First-principles data

hybrid DFT (HSE06) predicts that Hf₂BC (space group Amm2, orthorhombic) has a transverse wave speed c_T in a polycrystalline solid of 3.606 km s⁻¹ and a θ_D from elastic constants of 515.2 K.
DFT-PBEsol predicts that CaPb2MoO6 (space group C2/m) has a transverse wave speed c_T in a polycrystalline solid of 2.197 km s⁻¹ and a θ_D from elastic constants of 305.5 K.
PET-OMat-S (machine-learned potential) gives Ni₆PtPd₅Fe₂Mn₂ (space group Fmmm, orthorhombic) a transverse wave speed c_T in a polycrystalline solid of 2.758 km s⁻¹ and a θ_D from elastic constants of 388.6 K.
DFT (r2SCAN) predicts that CrB (space group Cmcm) has a transverse wave speed c_T in a polycrystalline solid of 6.133 km s⁻¹ and a θ_D from elastic constants of 999.1 K.
Stillinger-Weber (force field) gives Hg₄SSeTe₂ (space group Ama2, orthorhombic) a transverse wave speed c_T in a polycrystalline solid of 1.429 km s⁻¹ and a θ_D from elastic constants of 154.0 K.